{"formula": "Mn2S3", "sg": "R-3c", "xc": "DFT-r2SCAN", "conventional cell volume (hexagonal axes) [Å³]": 514.3, "number of atoms in the cell": 30}
{"formula": "cubic barium radium telluride Ba3RaTe4", "sg": "Pm-3m", "xc": "DFT-r2SCAN", "conventional cell volume [Å³]": 360.6, "number of atoms in the cell": 8}
{"formula": "tetragonal zirconium titanium niobium germanide Zr2TiNbGe2", "sg": "P-4m2", "xc": "rev-vdW-DF2", "conventional cell volume (Z = 1) [Å³]": 110.6}
{"formula": "YCuTe2", "sg": "P2/m", "xc": "DFT-PBEsol", "conventional cell volume (Z = 2) [Å³]": 212.5}
{"formula": "hexagonal FeRu3 intermetallic", "sg": "P6_3/mmc", "xc": "PET-OMat-S (machine-learned potential)", "conventional cell volume (Z = 2) [Å³]": 103.4, "volume per atom [Å³]": 12.93}
{"formula": "orthorhombic tantalum zirconium carbide Ta3ZrC4", "sg": "Cmmm", "xc": "MS2", "conventional cell volume (Z = 2) [Å³]": 182.5, "volume per atom [Å³]": 11.41}
{"formula": "alpha-Ti", "sg": "P63/mmc", "xc": "rMS-RPBEl", "conventional cell volume [Å³]": 34.93, "number of atoms in the cell": 2, "volume per atom [Å³]": 17.47}
{"formula": "SiC3N4", "sg": "Pm", "xc": "PET-MAD-S 1.6 (machine-learned potential)", "conventional cell volume [Å³]": 59.33, "number of formula units Z": 1, "volume per atom [Å³]": 7.416}